BiSbO4 in P2/c | r2SCAN | density: 8.04 g/cm³ | energy above competing phases: 66 meV/atom | cohesive energy: 4.15 eV/atom
CsSnBr2Cl in Pnma | r²SCAN+rVV10 | density: 4.31 g/cm³ | energy above competing phases: -2 meV/atom | cohesive energy: 3.19 eV/atom
CoNiAl2 in Fm-3m | r2SCAN | density: 6.09 g/cm³ | energy above competing phases: -6 meV/atom | cohesive energy: 4.75 eV/atom | states at Fermi level: 0.21 per eV per atom
Fe2OF3 in C2/m | r²SCAN+U | density: 4.40 g/cm³ | energy above competing phases: 30 meV/atom
LaPaO4 in I41/amd | r2SCAN | density: 8.56 g/cm³ | energy above competing phases: 36 meV/atom | cohesive energy: 7.56 eV/atom
La2Yb3Br12 in P-3 | PBE | density: 5.69 g/cm³ | energy above competing phases: 61 meV/atom | cohesive energy: 3.68 eV/atom
LiPbBi2 in P4/mmm | r2SCAN | density: 9.50 g/cm³ | energy above competing phases: 78 meV/atom | cohesive energy: 2.38 eV/atom | states at Fermi level: 0.43 per eV per atom
PdCuZn2 in Fm-3m | PBE | density: 9.02 g/cm³ | energy above competing phases: 23 meV/atom | cohesive energy: 2.67 eV/atom | states at Fermi level: 0.32 per eV per atom
CaSnO2(OH)2 in P21/c | r²SCAN+rVV10 | density: 4.58 g/cm³ | cohesive energy: 4.72 eV/atom
Ba4Co2O3(PO4)2 in R-3m | r²SCAN+U | density: 5.46 g/cm³
TaCoGe in Pnma | PBE | density: 12.26 g/cm³ | energy above competing phases: -110 meV/atom | cohesive energy: 6.05 eV/atom | states at Fermi level: 0.25 per eV per atom
trirutile Ta2VO6 | r2SCAN | density: 8.15 g/cm³ | energy above competing phases: -47 meV/atom | cohesive energy: 7.15 eV/atom